Calculated properties

r²SCAN predicts that the CaLiSi2(100) surface (Pnma) (terminated by half a layer of Li over Ca) has a work function of 2.50 eV.

r²SCAN gives the BiTi2Zr2Sb(100) surface (I4mm) (6.0 Å film) a work function of 3.73 eV.

r²SCAN gives the AgMg11Sr(001) surface (C2/m) (terminated by 2 Mg over 2 Mg and MgAg) a work function of 3.57 eV.

r²SCAN predicts that the (100) surface of Zr3Ge2 (P4/mbm) has a work function of 3.62 eV.

r²SCAN predicts that the MoV2Nb8(100) surface (C2/m) (15.1 Å film) has a work function of 4.01 eV.

r²SCAN gives the In8Cd4Pt5(010) surface (Amm2) a work function of 4.17 eV.

r²SCAN predicts that the BiBa3O6(001) surface (P21/c) (terminated by O over BaBi) has a work function of 3.85 eV.

r²SCAN gives the Zr2KO2N(0001) surface (P63/mmc) a work function of 2.66 eV.

r²SCAN gives the Zr2S3(001) surface (C2/m) a work function of 3.14 eV.

r²SCAN gives the Zr10Si7(0001) surface (P-31m) (terminated by Zr3Si3 over Zr2Si) a work function of 3.74 eV.

r2SCAN+SOC predicts that the Pt4Ta3(110) surface (I4/mmm) (7.1 Å film) has a work function of 4.84 eV.

r²SCAN gives the Ni4ScSi(041) surface (Cmmm) (no spin) a work function of 4.26 eV.